Calculated properties

Q: What does r2SCAN+U+rVV10 give for Mn7As10O18Br8 (space group P-1)?
A: The energy barrier for interlayer sliding is 5.31 meV/Å^2.

Q: What does r2SCAN+rVV10 give for NbCrS5 (space group P2_1/m, monoclinic)?
A: The energy barrier for interlayer sliding is 4.77 meV/Å^2 and the energy barrier for interlayer sliding at the more resistant gap if two exist is 4.77 meV/Å^2.

Task: estimate the r2SCAN+rVV10 result for YCa2N2 (space group R-3m, rhombohedral).
Answer: energy barrier for interlayer sliding 0.90 meV/Å^2 and energy barrier for interlayer sliding at the more resistant gap if two exist 0.90 meV/Å^2

Task: estimate the r2SCAN+D4 result for GeTe (space group Cmcm).
Answer: energy barrier for interlayer sliding 5.87 meV/Å^2 and energy barrier for interlayer sliding at the more resistant gap if two exist 5.87 meV/Å^2